{"formula": "ZnAu₆Y₂", "sg": "P-3m1, No. 164", "xc": "r²SCAN", "electronic density of states at the Fermi level N(EF) [per eV per atom]": 0.36}
{"formula": "GaRh₂BaP", "sg": "I4mm, No. 107", "xc": "r²SCAN", "cell volume per atom [Å³ per atom]": 20.7}
{"formula": "BiSn₂Zn₂P₂As", "sg": "C2, No. 5", "xc": "optB88-vdW", "remark": "doubtful: it includes the strain energy of another functional's geometry", "E_form [eV per atom]": -0.08}
{"formula": "AlRe₂V₂W", "sg": "Imm2, No. 44", "case": "periodic 1/1 multilayer", "xc": "AM05", "density of states within about 0.4 eV of the Fermi energy [states/eV per atom]": 0.646}
{"formula": "La2Rh4PtSn3", "sg": "P-4m2", "xc": "r²SCAN", "optical absorption per unit volume of a small spherical particle in water between 400 and 700 nm [μm²/μm³]": 19, "optical absorption per unit volume of a small spherical particle in water between 700 and 1350 nm [μm²/μm³]": 5.4}
{"formula": "AgRu₂P₃", "sg": "Pm, No. 6", "xc": "r²SCAN+rVV10", "mass density [g/cm^3]": 7.58, "energy above the convex hull of competing phases [meV per atom]": 58, "E_coh [eV per atom]": 5.04, "density of states at the Fermi level [per eV per atom]": 0.17}
{"formula": "ye'elimite (tetracalcium trialuminate sulfate)", "sg": "I-43m, No. 217", "xc": "r²SCAN", "remark": "has imaginary modes; without LO-TO splitting", "highest phonon wavenumber at q = 0 (without LO–TO splitting) [cm-1]": 1144}
{"formula": "NbV3O10", "sg": "P-4m2", "case": "holes", "xc": "HSE06 with spin–orbit coupling", "absolute Seebeck coefficient S(T = 300 K) at doping level N = 1e+18 cm⁻³ [μV/K]": 597, "absolute Seebeck coefficient S(T = 300 K) at doping level N = 1e+19 cm⁻³ [μV/K]": 400, "absolute Seebeck coefficient S(T = 300 K) at doping level N = 1e+20 cm⁻³ [μV/K]": 210, "absolute Seebeck coefficient S(T = 300 K) at doping level N = 1e+21 cm⁻³ [μV/K]": 67}